First-principles data

Q: What does r2SCAN give for Sc2V4Si3C3 [C2/c]?
A: The unscreened free-carrier plasma energy ħω_p is 2.42 eV, the lowest of the three principal unscreened plasma energies is 1.94 eV, the lowest plasmon frequency is 18.59 eV, the total solar absorptance of an opaque surface is 44 %, the daylight transmission at 10 nm thickness is 28 % and the spectral width of the hyperbolic regime is 0.00 eV.

Q: What does r2SCAN give for orthorhombic BaAgIn4 [Cmcm]?
A: The unscreened free-carrier plasma energy ħω_p is 4.35 eV, the lowest of the three principal unscreened plasma energies is 4.00 eV, the lowest plasmon frequency is 10.68 eV, the −ε′/ε″ (633 nm) is 0.96, the total solar absorptance of an opaque surface is 27 % and the daylight transmission at 10 nm thickness is 24 %.

Q: What does r2SCAN give for orthorhombic Ca2Pt3Ga5 [Ibam]?
A: The unscreened free-carrier plasma energy ħω_p is 3.10 eV, the lowest of the three principal unscreened plasma energies is 2.54 eV, the lowest plasmon frequency is 13.62 eV, the −ε′/ε″ (633 nm) is 0.30, the total solar absorptance of an opaque surface is 42 % and the daylight transmission at 10 nm thickness is 33 %.

Task: estimate the r2SCAN result for tetragonal PaPd6Tl [P4/mmm].
Answer: unscreened free-carrier plasma energy ħω_p 2.25 eV, lowest of the three principal unscreened plasma energies 1.55 eV, lowest plasmon frequency 10.19 eV, total solar absorptance of an opaque surface 44 %, daylight transmission at 10 nm thickness 15 % and spectral width of the hyperbolic regime 0.00 eV

Q: What does r2SCAN give for MgIr2Ga [Fm-3m]?
A: The unscreened free-carrier plasma energy ħω_p is 7.04 eV, the lowest plasmon frequency is 19.59 eV, the total solar absorptance of an opaque surface is 39 %, the daylight transmission at 10 nm thickness is 32 % and the average interband contribution to Im(ε) in the 800–2500 nm range is 7.5.

Task: estimate the r2SCAN result for orthorhombic Mg5Rh6Bi [Cmmm].
Answer: unscreened free-carrier plasma energy ħω_p 5.13 eV, lowest of the three principal unscreened plasma energies 5.06 eV, lowest plasmon frequency 16.70 eV, −ε′/ε″ (633 nm) 0.23, total solar absorptance of an opaque surface 40 % and daylight transmission at 10 nm thickness 28 %

Task: estimate the r2SCAN result for orthorhombic Bi2InS4 [Pbam].
Answer: unscreened free-carrier plasma energy ħω_p 2.68 eV, lowest of the three principal unscreened plasma energies 2.32 eV, lowest plasmon frequency 17.50 eV, total solar absorptance of an opaque surface 66 %, daylight transmission at 10 nm thickness 50 % and spectral width of the hyperbolic regime 0.00 eV

Task: estimate the r2SCAN result for orthorhombic CuGa [Pnma].
Answer: unscreened free-carrier plasma energy ħω_p 6.41 eV, lowest of the three principal unscreened plasma energies 5.61 eV, lowest plasmon frequency 14.71 eV, −ε′/ε″ (633 nm) 0.23, total solar absorptance of an opaque surface 30 % and daylight transmission at 10 nm thickness 11 %

Task: estimate the r2SCAN result for orthorhombic Pd3In2Sb [Cmcm].
Answer: unscreened free-carrier plasma energy ħω_p 5.35 eV, lowest of the three principal unscreened plasma energies 4.72 eV, lowest plasmon frequency 11.40 eV, −ε′/ε″ (633 nm) 0.72 and total solar absorptance of an opaque surface 31 %

Task: estimate the r2SCAN result for tetragonal TbRh2Ge2 [I4/mmm].
Answer: unscreened free-carrier plasma energy ħω_p 4.16 eV, lowest of the three principal unscreened plasma energies 3.45 eV, lowest plasmon frequency 15.31 eV, −ε′/ε″ (633 nm) 0.03, total solar absorptance of an opaque surface 44 % and daylight transmission at 10 nm thickness 31 %

Q: What does r2SCAN give for Ca2CuGe3 [Pmm2]?
A: The unscreened free-carrier plasma energy ħω_p is 3.19 eV, the lowest of the three principal unscreened plasma energies is 2.81 eV, the lowest plasmon frequency is 14.20 eV, the total solar absorptance of an opaque surface is 55 % and the spectral width of the hyperbolic regime is 0.00 eV.

Task: estimate the r2SCAN result for hexagonal Sr2IrIn3 [P6_3/mmc].
Answer: unscreened free-carrier plasma energy ħω_p 3.40 eV, lowest of the three principal unscreened plasma energies 2.79 eV, lowest plasmon frequency 11.80 eV, total solar absorptance of an opaque surface 46 %, daylight transmission at 10 nm thickness 24 % and spectral width of the hyperbolic regime 0.00 eV